Computed values

| Compound | Space group | System | Theory | Remark | Result |
|---|---|---|---|---|---|
| YSc3Cu4 | P4/mmm, #123 | - | hybrid DFT (HSE06) | - | density of states within about 0.4 eV of the Fermi level 0.562 states/eV per atom |
| Bi4Se3 (0001) on Ni3Sn4 (20-1) | - | - | r²SCAN+rVV10 | - | work of separation 0.865 J/m²; shortest distance across 2.60 Å; contact potential -0.0325 eV |
| LaLu2Ga2 | I4/mmm, #139 | - | PBEsol+SOC | - | density of states within about 0.2 eV of the Fermi level 0.706 states/eV per atom |
| melt-quenched amorphous Al-Nb-Hf-O (cation ratio Al:Nb:Hf = 44:29:27) | - | - | r²SCAN+rVV10 | a learned potential made the glass | density 5.536 g/cm³; Young's modulus 123.267 GPa; mean coordination of the cations 5.468; mean bond length 1.958 Å; formation energy -3.222 eV/atom |
| MgSiAsP | I2_12_12_1, #24 | missing P atom | r²SCAN with HSE06 band edges | further charges may be stable | zero phonon line (electron capture at charge +1) 1.04 eV; mean phonon energy (electron capture at charge +1) 20 meV |
| RbGaSiO4 | P31c, #159 | - | DFT (r2SCAN) | - | electrons per atom (filled shells, Rb 4p) 5.9; band centre from the valence band top (filled shells, Rb 4p) -8.39 eV; electrons per atom (filled shells, Ga 4s) 0.4; band centre from the valence band top (filled shells, Ga 4s) -6.47 eV; electrons per atom (filled shells, Ga 4p) 0.8; band centre from the valence band top (filled shells, Ga 4p) -3.76 eV |
| Ca4Cu5O10 | Cmme, #67 | - | DFT (r2SCAN) | - | electrons per atom (filled shells, Cu 3d) 9.1; band centre from the valence band top (filled shells, Cu 3d) -3.19 eV; electrons per atom (filled shells, O 2p) 5.2; band centre from the valence band top (filled shells, O 2p) -3.47 eV |
| Ge | Fd-3m | Ar migration by the interstitial mechanism, diamond-cubic, charge 0 | hybrid DFT (HSE06) | - | migration barrier (in all three dimensions) 1.32 eV |
| Fe(110) on PbO(001) (litharge structure) | - | - | r²SCAN+rVV10 | this method failed a lab check: a work of adhesion's change between two substrates | work of separation 1.00 J/m²; work of adhesion (at most twice the metal's surface energy) 1.00 J/m²; contact angle 130 degrees |
| MnNi2Bi | P4/mmm | - | DFT (r2SCAN) | - | net magnetic moment 0.00 μB per atom |
| Y3CuO6 | P-1, #2 | - | PBEsol+U | - | calculated band gap 0.87 eV |
| Ta2CrB2 | P4/mbm | - | DFT (r2SCAN) | - | plasma energy 2.4 eV; root mean square Fermi speed 0.29 ×10⁶ m/s; states of both spins at Fermi level 0.30 per eV per atom; electron phonon coupling lambda 0.20; transport electron phonon coupling 0.22; phonon energy below which half of the transport coupling lies 32 meV |
| ordered In0.2Ga0.6Al0.2N | R3m, #160 | - | PET-OMAD-S (machine-learned potential) | - | elastic constant C44 72.44 GPa; Poisson's ratio (Hill average) 0.280; Vickers hardness (empirical estimate) 13.11 GPa; longitudinal speed of sound in a polycrystal 6.986 km/s; transverse speed of sound in a polycrystal 3.859 km/s; elastic Debye temperature 559.4 K |
| Pd5Cd2Tl | I4/mmm, #139 | interstitial N atom | DFT (r2SCAN) | - | binding energy of one added N atom -2.71 eV; volume that one added N atom takes up 10.9 Å³; change of the cell's net moment with one N atom added 0.00 μB |
| Sr4Rh2Zn3 | C2/m, #12 | - | DFT (r2SCAN) | - | states at the Fermi level 0.56 per eV per atom |
| melt-quenched amorphous Ti-Hf-Ba-O (cation ratio Ti:Hf:Ba = 74:19:7) | - | - | r²SCAN+rVV10 | a learned potential made the glass | density 5.23 g/cm³ |
| Ni2RhPt6 | C2/m | - | DFT (r2SCAN) | - | electrons per atom (filled shells, Ni 3d) 8.6; band centre from the Fermi level (filled shells, Ni 3d) -2.63 eV; electrons per atom (filled shells, Rh 4d) 8.3; band centre from the Fermi level (filled shells, Rh 4d) -2.61 eV; electrons per atom (filled shells, Pt 5d) 8.9; band centre from the Fermi level (filled shells, Pt 5d) -3.60 eV |
| YRh4Ga2Al | R-3m, #166 | (0001)-oriented surface, top layer a half-occupied layer of Y, then Rh | DFT (r2SCAN) | - | work function 2.55 eV |
| ZrFeRhSi2 | I-4m2, #119 | - | r²SCAN + SOC | - | magnetic anisotropy constant 0.60 MJ/m³; magnetic anisotropy energy 0.27 meV per magnetic atom |
| Ti3Ge | I-4, #82 | (101)-oriented surface, top layer Ti, then Ge | DFT (r2SCAN) | - | work function 3.79 eV |
| Ca2MnIr4Si3 | P-4m2 | - | DFT (r2SCAN) | - | net magnetic moment 0.00 μB per atom |
| BaIn2O4 | Pnma | electrons | r²SCAN + SOC | - | Seebeck coefficient at 600 K (doping 1e+18 per cm³) -420 μV/K; Seebeck coefficient at 600 K (doping 1e+19 per cm³) -229 μV/K; Seebeck coefficient at 600 K (doping 1e+20 per cm³) -84 μV/K |
| C13H13Cl2NO | P21 | - | r²SCAN+rVV10 | - | mean Bader basin volume (C) 9.6 Å³; mean Bader basin volume (H) 6.4 Å³; mean Bader basin volume (O) 12.7 Å³; mean Bader basin volume (N) 9.8 Å³; mean Bader basin volume (Cl) 30.5 Å³ |
| BaCoF5 | P2_12_12_1, #19 | - | r²SCAN+U | - | field gradient Vzz (Ba) -2.08 ×10²¹ V/m²; field gradient's asymmetry (Ba) 0.76; quadrupole coupling size (Ba) 11.9 MHz; highest NQR line (Ba) 6.49 MHz; field gradient Vzz (Co) 18.1 ×10²¹ V/m²; field gradient's asymmetry (Co) 0.02 |
| Y3ScO6 | Ia-3, #206 | Y interstitial | r²SCAN with HSE06 band edges | further charges may be stable | transition level below conduction band (+3/+2) 1.94 eV; transition level above valence band (+2/+1) 4.30 eV; transition level below conduction band (+2/+1) 1.06 eV |
| LaYSe2 | R-3m, #166 | - | r²SCAN+rVV10 | - | states at the Fermi level 0.52 per eV per atom |
| MgZn2Ga3 | R-3m, #166 | - | DFT (r2SCAN) | - | interband ε2 (3 eV) 9.5; interband ε2 (5 eV) 2.4 |
| Cd4PbS4Se | R3m | - | hybrid DFT (HSE06) | - | volume 28.0 Å³ per atom |
| Mg2IrPd | P4/mmm, #123 | - | DFT (r2SCAN) | - | calculated band gap with spin-orbit coupling 0.00 eV |
| C8H6BrN3S | P2_1/c, #14 | - | r²SCAN+rVV10 | - | field gradient Vzz (S) 16.6 ×10²¹ V/m²; field gradient's asymmetry (S) 0.89; quadrupole coupling size (S) 27.9 MHz; highest NQR line (S) 15.7 MHz; field gradient Vzz (Br) 73.6 ×10²¹ V/m²; field gradient's asymmetry (Br) 0.11 |
| InCrO4F | C2/m, #12 | (20-1)-oriented surface, top layer O, then F, from the bulk band edges | hybrid DFT (HSE06) | - | surface ionization energy 9.17 eV |
| PdSO4 | C2/c | interstitial H, in the growth that favours it most | r²SCAN with HSE06 band edges | - | formation energy with Fermi level in mid gap 1.40 eV |